{"formula": "SnCaSr", "sg": "Pnma, no. 62", "case": "mobile electrons", "xc": "HSE06 + SOC", "Seebeck coefficient α for a doping density of 1e+18/cm³ at 300 K [μV/K]": -362, "Seebeck coefficient α for a doping density of 1e+19/cm³ at 300 K [μV/K]": -177, "Seebeck coefficient α for a doping density of 1e+20/cm³ at 300 K [μV/K]": -84, "Seebeck coefficient α for a doping density of 1e+21/cm³ at 300 K [μV/K]": -38}
{"formula": "Ca2Sb2O2Se3", "sg": "C2/m", "case": "electrons", "xc": "HSE06 + SOC", "Seebeck coefficient α for a doping density of 1e+18/cm³ at 300 K [μV/K]": -455, "Seebeck coefficient α for a doping density of 1e+19/cm³ at 300 K [μV/K]": -262, "Seebeck coefficient α for a doping density of 1e+20/cm³ at 300 K [μV/K]": -102, "Seebeck coefficient α for a doping density of 1e+21/cm³ at 300 K [μV/K]": -49}
{"formula": "TiPb4O6", "sg": "Cc, no. 9", "case": "mobile electrons", "xc": "HSE06 + SOC", "Seebeck coefficient α for a doping density of 1e+18/cm³ at 300 K [μV/K]": -561, "Seebeck coefficient α for a doping density of 1e+19/cm³ at 300 K [μV/K]": -364, "Seebeck coefficient α for a doping density of 1e+20/cm³ at 300 K [μV/K]": -176}
{"formula": "InPt5P", "sg": "P4/mmm, no. 123", "case": "mobile electrons", "xc": "HSE06 + SOC", "Seebeck coefficient α for a doping density of 1e+18/cm³ at 300 K [μV/K]": -1, "Seebeck coefficient α for a doping density of 1e+19/cm³ at 300 K [μV/K]": -1, "Seebeck coefficient α for a doping density of 1e+20/cm³ at 300 K [μV/K]": -1, "Seebeck coefficient α for a doping density of 1e+21/cm³ at 300 K [μV/K]": -3}
{"formula": "NbTl3S4", "sg": "I-43m, no. 217", "case": "mobile electrons", "xc": "HSE06 + SOC", "Seebeck coefficient α for a doping density of 1e+18/cm³ at 300 K [μV/K]": -487, "Seebeck coefficient α for a doping density of 1e+19/cm³ at 300 K [μV/K]": -292, "Seebeck coefficient α for a doping density of 1e+20/cm³ at 300 K [μV/K]": -122, "Seebeck coefficient α for a doping density of 1e+21/cm³ at 300 K [μV/K]": -59}
{"formula": "AgPdO2", "sg": "P2/m", "case": "electrons", "xc": "r2SCAN + SOC", "remark": "The undoped crystal's own electrons and holes change the coefficient by 10 μV/K or more up to 10¹⁸ per cm³ at 300 K, up to 10²⁰ at 600 K and up to 10²⁰ at 900 K, and the second set's often at heavier doping and lower temperature too. Those values hang on the gap, and on giving electrons and holes the same relaxation time. r2SCAN usually makes a gap too narrow. HSE06 gives these bands a gap of 1.23 eV", "Seebeck coefficient α for a doping density of 1e+18/cm³ at 300 K [μV/K]": -425, "Seebeck coefficient α for a doping density of 1e+19/cm³ at 300 K [μV/K]": -361, "Seebeck coefficient α for a doping density of 1e+20/cm³ at 300 K [μV/K]": -172, "Seebeck coefficient α for a doping density of 1e+21/cm³ at 300 K [μV/K]": -42}
{"formula": "Bi2SeS2", "sg": "R-3m, no. 166", "case": "p-type carriers", "xc": "r2SCAN + SOC", "remark": "The undoped crystal's own electrons and holes change the coefficient by 10 μV/K or more up to 10¹⁹ per cm³ at 600 K and up to 10²⁰ at 900 K, and the second set's often at heavier doping and lower temperature too. Those values, of which some even have their sign reversed, hang on the gap, and on giving electrons and holes the same relaxation time. r2SCAN usually makes a gap too narrow. HSE06 gives these bands a gap of 0.62 eV", "Seebeck coefficient α for a doping density of 1e+18/cm³ at 300 K [μV/K]": 576, "Seebeck coefficient α for a doping density of 1e+19/cm³ at 300 K [μV/K]": 386, "Seebeck coefficient α for a doping density of 1e+20/cm³ at 300 K [μV/K]": 228, "Seebeck coefficient α for a doping density of 1e+21/cm³ at 300 K [μV/K]": 78}
{"formula": "Li3GaB2O6", "sg": "P-1, no. 2", "case": "mobile electrons", "xc": "r2SCAN + SOC", "Seebeck coefficient α for a doping density of 1e+18/cm³ at 300 K [μV/K]": -435, "Seebeck coefficient α for a doping density of 1e+19/cm³ at 300 K [μV/K]": -242, "Seebeck coefficient α for a doping density of 1e+20/cm³ at 300 K [μV/K]": -85, "Seebeck coefficient α for a doping density of 1e+21/cm³ at 300 K [μV/K]": -19}
{"formula": "dysprosium arsenide (DyAs)", "sg": "Fm-3m, no. 225", "case": "mobile electrons", "xc": "hybrid DFT (HSE06)", "Seebeck coefficient α for a doping density of 1e+18/cm³ at 300 K [μV/K]": -6, "Seebeck coefficient α for a doping density of 1e+19/cm³ at 300 K [μV/K]": -6, "Seebeck coefficient α for a doping density of 1e+20/cm³ at 300 K [μV/K]": -7, "Seebeck coefficient α for a doping density of 1e+21/cm³ at 300 K [μV/K]": -13}
{"formula": "RbBe2(BO3)F2", "sg": "R32", "case": "electrons", "xc": "HSE06 + SOC", "Seebeck coefficient α for a doping density of 1e+18/cm³ at 300 K [μV/K]": -416, "Seebeck coefficient α for a doping density of 1e+19/cm³ at 300 K [μV/K]": -224, "Seebeck coefficient α for a doping density of 1e+20/cm³ at 300 K [μV/K]": -74}
{"formula": "SrV2O6", "sg": "C2/c", "case": "holes", "xc": "HSE06 + SOC", "remark": "The holes are so heavy that they may hop rather than move in bands, which the calculation assumes", "Seebeck coefficient α for a doping density of 1e+18/cm³ at 300 K [μV/K]": 766, "Seebeck coefficient α for a doping density of 1e+19/cm³ at 300 K [μV/K]": 567, "Seebeck coefficient α for a doping density of 1e+20/cm³ at 300 K [μV/K]": 370, "Seebeck coefficient α for a doping density of 1e+21/cm³ at 300 K [μV/K]": 183}
{"formula": "half-Heusler InLiGe", "sg": "F-43m, no. 216", "case": "mobile electrons", "xc": "r2SCAN + SOC", "remark": "The undoped crystal's own electrons and holes change the coefficient by 10 μV/K or more up to 10¹⁹ per cm³ at 600 K and up to 10²⁰ at 900 K, and the second set's often at heavier doping and lower temperature too. Those values hang on the gap, and on giving electrons and holes the same relaxation time. r2SCAN can close a real gap", "Seebeck coefficient α for a doping density of 1e+18/cm³ at 300 K [μV/K]": -109, "Seebeck coefficient α for a doping density of 1e+19/cm³ at 300 K [μV/K]": -175, "Seebeck coefficient α for a doping density of 1e+20/cm³ at 300 K [μV/K]": -121}
{"formula": "PtZnLa2O6", "sg": "P21/c, no. 14", "case": "mobile electrons", "xc": "r2SCAN + SOC", "Seebeck coefficient α for a doping density of 1e+18/cm³ at 300 K [μV/K]": -610, "Seebeck coefficient α for a doping density of 1e+19/cm³ at 300 K [μV/K]": -412, "Seebeck coefficient α for a doping density of 1e+20/cm³ at 300 K [μV/K]": -223, "Seebeck coefficient α for a doping density of 1e+21/cm³ at 300 K [μV/K]": -75}
{"formula": "Cr2PbRb2O8", "sg": "R-3m, no. 166", "case": "mobile electrons", "xc": "HSE06 + SOC", "Seebeck coefficient α for a doping density of 1e+18/cm³ at 300 K [μV/K]": -602, "Seebeck coefficient α for a doping density of 1e+19/cm³ at 300 K [μV/K]": -404, "Seebeck coefficient α for a doping density of 1e+20/cm³ at 300 K [μV/K]": -208, "Seebeck coefficient α for a doping density of 1e+21/cm³ at 300 K [μV/K]": -43}
{"formula": "SnGeO4", "sg": "I41md", "case": "electrons", "xc": "HSE06 + SOC", "Seebeck coefficient α for a doping density of 1e+18/cm³ at 300 K [μV/K]": -314, "Seebeck coefficient α for a doping density of 1e+19/cm³ at 300 K [μV/K]": -137, "Seebeck coefficient α for a doping density of 1e+20/cm³ at 300 K [μV/K]": -36}
{"formula": "y-yttrium disilicate", "case": "mobile electrons", "xc": "HSE06 + SOC", "Seebeck coefficient α for a doping density of 1e+18/cm³ at 300 K [μV/K]": -399, "Seebeck coefficient α for a doping density of 1e+19/cm³ at 300 K [μV/K]": -208, "Seebeck coefficient α for a doping density of 1e+20/cm³ at 300 K [μV/K]": -66}